[r²SCAN] PtSc6S4 (Cmcm): interband ε2 (3 eV) = 4.7, interband ε2 (5 eV) = 6.1
[r²SCAN] Ba2 Na2 O2 S4 U1 (No. 2): rms displacement along one axis at 298 K (Na) = 0.165 Å, rms displacement along one axis at 298 K (Ba) = 0.106 Å, rms displacement along one axis at 298 K (U) = 0.083 Å, rms displacement along one axis at 298 K (O) = 0.109 Å, rms displacement along one axis at 298 K (S) = 0.119 Å